Calculated properties

Within DFT (r2SCAN), V5Mn6Ge (Cmmm) is found to have an average V Bader charge of 0.59 e, an average Mn Bader charge of -0.34 e and an average Ge Bader charge of -0.89 e.
Within r²SCAN+rVV10 with HSE06 band edges, Mg vacancy in Mg4TeSe3 (R3m) (site 3a at 0 0 0, in the growth that favours it most) (remark: further charges may be stable) is found to have a midgap formation energy of 0.98 eV.
P-type conduction in monoclinic Ag2Te was studied in r²SCAN with spin–orbit coupling (remark: The undoped crystal's own electrons and holes change the coefficient by 10 μV/K or more up to 10²⁰ per cm³ at 300 K, up to 10²⁰ at 600 K and up to 10²⁰ at 900 K, and the second set's often at heavier doping and lower temperature too. Those values hang on the overlap, and on giving electrons and holes the same relaxation time. r2SCAN can close a real gap. HSE06 gives these bands a gap of 0.03 eV), where its Seebeck coefficient (1e+18 cm⁻³ doping, 900 K) equals 1 μV/K, its Seebeck coefficient (1e+19 cm⁻³ doping, 900 K) equals 11 μV/K, its Seebeck coefficient (1e+20 cm⁻³ doping, 900 K) equals 102 μV/K and its Seebeck coefficient (1e+21 cm⁻³ doping, 900 K) equals 131 μV/K.
Ru3Co2 (I4/mmm) (+1.2% uniaxial strain along [001]) was studied in DFT (LDA), where its computed band gap E_g equals 0.00 eV.